Crystal & Space group & Theory & Result \\
\hline
rhombohedral Sr2CuSi & R3m, #160 & PET-OMAD-S (machine-learned potential) & unit cell volume (hexagonal axes, 12 atoms) 364.8 Å³ \\
cubic Cu & Fm-3m, #225 & r²SCAN+rVV10 & cell volume V 45.48 Å³; number of atoms in the cell 4 \\